| compound | space group | system | experiment | method | remark | result |
|---|---|---|---|---|---|---|
| Na2Fe(CO3)2 | R-3 | - | - | DFT-r2SCAN | - | net magnetic moment μ 0.0 Bohr magnetons per atom |
| Hf2 La1 Na1 O6 | I-42m | - | - | DFT-PBEsol | - | mean atomic volume 13 Å^3/atom |
| Bi1 Ge1 Sb1 Te4 | - | two-dimensional crystal, in-plane ε_xx = ε_yy = +2% | - | DFT-HSE06 | doubtful: it includes the strain energy of another functional's geometry | energy difference ΔE with respect to the unstrained lattice 13.64 meV/atom |
| Li2MoO3S | Pmn21 | - | - | r2SCAN+rVV10 | - | frequency of the softest optical mode at the Brillouin-zone center 62 cm-1; max. Gamma-point phonon frequency (incl. LO/TO splitting) 924 cm-1 |
| Al1 Mg1 Si1 | Pnma | - | - | DFT-r2SCAN | - | ρ 2.51 g/cc; decomposition energy ΔE_d (compound minus competing phases) 77 meV/atom; E_coh 3.35 eV atom⁻¹; DOS at E_F 0.24 per eV per atom |
| Nb1 O4 Sc1 | I-4m2 | - | - | DFT-r2SCAN | - | ΔE_f -3.3 eV atom⁻¹ |
| Cu2 La1 Li1 O5 | P-1 | - | - | r2SCAN+rVV10 | - | ρ 5.11 g/cc; decomposition energy ΔE_d (compound minus competing phases) 184 meV/atom; E_coh 4.85 eV atom⁻¹ |
| Ge3 Rh1 Sc5 | P63/mcm | - | - | DFT-PBE | - | ρ 5.15 g/cc; decomposition energy ΔE_d (compound minus competing phases) 112 meV/atom; E_coh 4.95 eV atom⁻¹; DOS at E_F 0.57 per eV per atom |
| Li1 S3 Ta1 | Cmcm | - | - | DFT-r2SCAN | - | ρ 5.48 g/cc; E_coh 4.88 eV atom⁻¹ |
| W3Ni | Pm-3m | - | - | SCAN | - | mean atomic volume 14 Å^3/atom |
| C1 Li1 N1 O1 | R3m | - | - | r2SCAN+rVV10 | - | ΔE_f -1.1 eV atom⁻¹ |
| Hg3 Os1 | Pm-3m | - | - | anisotropic Eliashberg theory in PBEsol | - | critical temperature within the anisotropic Migdal–Eliashberg formalism 0.0 K |
| B1 ZnO(001) surface | - | 10.7 Å thick | ZnO (P63mc): surface electron affinity = 4.5 eV | PBE+D3(BJ) | - | surface electron affinity χ 4.4 eV |
| Hf2 Nb3 | I4/mmm | - | - | DFT-r2SCAN | - | ρ 10.77 g/cc; decomposition energy ΔE_d (compound minus competing phases) 97 meV/atom; E_coh 6.31 eV atom⁻¹; DOS at E_F 1.65 per eV per atom |
| Ca1 La1 Te2 | Pmmn | - | - | DFT-PBE | - | ρ 5.42 g/cc; E_coh 4.34 eV atom⁻¹; DOS at E_F 0.44 per eV per atom |
| half-Heusler ZrIrSb | - | - | - | DFT-r2SCAN | - | mean atomic volume 21 Å^3/atom |